Simulation summary

Q: What does r2SCAN+rVV10 give for AcZnNS (P63mc)?
A: The calculated density is 6.78 g/cm^3, the E_hull (compound itself excluded from the hull) is 45 meV/atom and the cohesive energy (E_coh) is 4.69 eV atom⁻¹.

Task: estimate the r2SCAN result for cubic Cl₆MnTl₂V (Fm3̄m).
Answer: calculated density 4.88 g/cm^3, E_hull (compound itself excluded from the hull) 29 meV/atom and cohesive energy (E_coh) 3.46 eV atom⁻¹